First-principles data

When TiHfPb$_{2}$O$_{6}$ (I4mm, no. 107) is calculated with DFT-PBE, the orientationally averaged effective hole mass (harmonic average) is 0.521 m0.

When B2 YRh (Pm-3m, no. 221) is calculated with DFT-PBEsol, the isotropically averaged Drude plasma energy is 4.367 eV and the ⟨ρλ⟩ (orientational average) is 14.38 10⁻¹⁶ Ω m².

We ran DFT-PBE on HfNbSi2 (R-3m) and found that its lowest Γ-point phonon frequency excluding acoustic modes (imaginary reported as negative) is 133.8 1/cm.

We ran r2SCAN+rVV10 on rocksalt lead selenide (Fm-3m, no. 225) and found that its ΔH$_{f}$ is -0.67 eV per atom. In experiments on PbSe (Fm-3m), the formation enthalpy is -102.9 kJ/mol (298 K).